Simulation summary

formula, symmetry, system, theory, remark, result
GdNi2O4, Fd-3m, -, r2SCAN+U, -, spontaneous magnetization 1.40 T; spin polarization at EF 100 %
bismuth cobalt palladium oxide (Bi2CoPdO6), "P21/c, No. 14", -, r2SCAN+U and HSE06, -, clamped-ion dielectric permittivity ε(∞) 8.02; phonon contribution to the static permittivity 27.6; n 2.83; double refraction 0.125; optical reflectivity at photon energies below Eg 0.229; electronic polarizability 20.6 Å³ per formula unit
cobalt germanide (CoGe2), "Pnnm, No. 58", -, PBEsol+DMFT, -, max. long-lived d moment (PM state) 0.183 μB; max. instantaneous d moment 1.368 μB; mass enhancement factor 1.276
intermetallic La5RuPt2, "C2/m, No. 12", -, r2SCAN, -, average QTAIM charge of La 1.09 e; average QTAIM charge of Ru -1.81 e; average QTAIM charge of Pt -1.82 e
intermetallic TaFe4Al3, "P4/mmm, No. 123", -, r2SCAN, -, calculated VBM–CBM gap 0.00 eV
Sn3Te2S2, "P-1, No. 2", "Sb_Te defect, 1 in every 10 substituted", HSE06, doubtful: it includes the strain energy of another functional's geometry, ΔE_sub 0.70 eV
ZnPdF4, C2/c, -, r2SCAN, -, elastic tensor component C11 151 GPa; elastic tensor component C12 66.9 GPa; elastic tensor component C13 82.3 GPa; elastic tensor component C22 114 GPa; elastic tensor component C23 82.5 GPa; elastic tensor component C33 145 GPa
potassium strontium mercury fluoride (K2SrHgF8), "P2/m, No. 10", -, r2SCAN, -, electron DOS mass mde 8.1 m₀; NC (300 K) 5.8e+20 cm⁻³; energy separation to the next conduction band of the same spin 0.32 eV; energy separation to the opposite-spin conduction band minimum 4.68 eV; effective mass of holes 5.7 m₀; valence-band density-of-states effective mass 7.9 m₀